[r2SCAN+rVV10] C19H15OP (P-1): energy above the convex hull = 209 meV per atom, cohesive energy per atom = 5.23 eV/atom, ρ = 1.36 g/cc
[r2SCAN+U] Ni2HfGeO6 (R3): energy above the convex hull = 88 meV per atom, ρ = 7.47 g/cc, E_form (SOC) = -2.191 eV/atom